Q: What does DFT-r2SCAN give for Zr3HfSc2N6 in C2/m, No. 12?
A: The distance to the convex hull is 10 meV/atom, the energy of cohesion is 7.07 eV atom⁻¹, the density of states at the Fermi energy is 0.26 per eV per atom, the Sommerfeld parameter γ from the bare DOS at E_F is 7.4 mJ/(mol K²), the mass density is 7.39 g cm⁻³ and the formation energy with SOC is -2.050 eV atom⁻¹.